We ran DFT-r2SCAN on HfFe$_{3}$P$_{2}$ (hafnium iron phosphide) (C2/m, no. 12) and found that its nearest-neighbour bond length d(Fe–P) is 2.11 Å and its nearest-neighbour bond length d(Hf–P) is 2.76 Å. When intermetallic Ca$_{2}$PdAu$_{3}$ (Pmm2, no. 25) is calculated with DFT-r2SCAN, the nearest-neighbour bond length d(Pd–Au) is 2.64 Å, the nearest-neighbour Au–Au distance is 2.70 Å, the nearest-neighbour bond length d(Ca–Au) is 3.16 Å and the nearest-neighbour bond length d(Ca–Pd) is 3.17 Å. When Ba$_{5}$Ga$_{6}$H$_{2}$ (barium gallium hydride) (P-3c1, no. 165) is calculated with DFT-r2SCAN, the nearest-neighbour bond length d(Ba–H) is 2.61 Å and the nearest-neighbour Ga–Ga distance is 2.68 Å. When Pt5InSi (P4/mmm) is calculated with DFT-r2SCAN, the nearest-neighbour bond length d(Pt–Si) is 2.45 Å and the nearest-neighbour bond length d(Pt–In) is 2.80 Å. When intermetallic YAg$_{7}$Zn$_{5}$ (Imm2, no. 44) is calculated with DFT-r2SCAN, the nearest-neighbour Zn–Zn distance is 2.56 Å, the nearest-neighbour bond length d(Ag–Zn) is 2.66 Å, the nearest-neighbour Ag–Ag distance is 2.80 Å and the nearest-neighbour bond length d(Y–Ag) is 3.20 Å. We ran r2SCAN+U on Ba3Fe2InO8 (P-3m1) and found that its nearest-neighbour bond length d(Fe–O) is 1.76 Å, its nearest-neighbour bond length d(In–O) is 2.15 Å and its nearest-neighbour bond length d(Ba–O) is 2.44 Å. When Rb$_{3}$OBr (Pnma, no. 62) is calculated with r2SCAN+rVV10, the nearest-neighbour bond length d(Rb–O) is 2.58 Å and the nearest-neighbour bond length d(Rb–Br) is 3.44 Å. When ZrNb2N (P4/nmm) is calculated with DFT-r2SCAN, the nearest-neighbour bond length d(Nb–N) is 2.13 Å, the nearest-neighbour bond length d(Zr–N) is 2.21 Å and the nearest-neighbour Nb–Nb distance is 2.80 Å. We ran DFT-r2SCAN on intermetallic LiScAgIn (F-43m, no. 216) and found that its nearest-neighbour bond length d(Li–In) is 2.88 Å, its nearest-neighbour bond length d(Li–Sc) is 2.88 Å and its nearest-neighbour bond length d(Sc–Ag) is 2.88 Å. We ran DFT-r2SCAN on intermetallic FrAuTl$_{2}$ (Cmcm, no. 63) and found that its nearest-neighbour bond length d(Au–Tl) is 2.97 Å and its nearest-neighbour bond length d(Fr–Au) is 3.90 Å. When BaBe$_{2}$(PO$_{4}$)$_{2}$ (P-3m1, no. 164) is calculated with DFT-r2SCAN, the nearest-neighbour bond length d(P–O) is 1.50 Å, the nearest-neighbour bond length d(Be–O) is 1.56 Å and the nearest-neighbour bond length d(Ba–O) is 2.98 Å. When intermetallic Ta$_{2}$Au (I4/mmm, no. 139) is calculated with DFT-r2SCAN, the nearest-neighbour Au–Au distance is 2.82 Å and the nearest-neighbour Ta–Ta distance is 2.82 Å. We ran r2SCAN+U on CuFeAlO$_{4}$ (copper iron aluminum oxide) (P4$_{1}$22, no. 91) and found that its nearest-neighbour bond length d(Al–O) is 1.90 Å, its nearest-neighbour bond length d(Cu–O) is 1.95 Å and its nearest-neighbour bond length d(Fe–O) is 2.01 Å. When W$_{2}$(PO$_{4}$)$_{3}$ (P2$_{1}$/c, no. 14) is calculated with r2SCAN+U, the nearest-neighbour bond length d(P–O) is 1.50 Å and the nearest-neighbour bond length d(W–O) is 1.89 Å. We ran r2SCAN+rVV10 on Na$_{2}$AgScCl$_{6}$ (sodium silver scandium chloride) (R3, no. 146) and found that its nearest-neighbour bond length d(Sc–Cl) is 2.48 Å, its nearest-neighbour bond length d(Ag–Cl) is 2.65 Å and its nearest-neighbour bond length d(Na–Cl) is 2.71 Å. When intermetallic MnPd$_{6}$Zn$_{3}$ (P2$_{1}$/m, no. 11) is calculated with DFT-r2SCAN, the nearest-neighbour bond length d(Pd–Zn) is 2.56 Å, the nearest-neighbour bond length d(Mn–Pd) is 2.70 Å and the nearest-neighbour Pd–Pd distance is 2.71 Å.